Calculations on InGaNAs (P3m1) with r2SCAN yield a density of states within about 0.2 eV of the Fermi level of 0.220 states/eV per atom.